Simulation summary

Zn4O3S [I-42m], free carriers (electrons) by HSE06+SOC → S at carrier concentration 1e+18 cm⁻³ and T = 300 K -301 μV/K, S at carrier concentration 1e+19 cm⁻³ and T = 300 K -126 μV/K, S at carrier concentration 1e+20 cm⁻³ and T = 300 K -34 μV/K